* Y2Ir4GaSi3 (No. 115): r2SCAN density of states at the Fermi level with spin-orbit coupling 0.46 per eV per atom
* YSc2AgC (No. 123): r2SCAN C 2p orbital occupancy per atom 3.5, carbon 2p band centre (filled states only, Fermi level at zero) -2.38 eV